crystal  symmetry  theory  magnetization M [μ_B/atom]
perovskite RbMnF3  Pm-3m  r2SCAN+U  0.00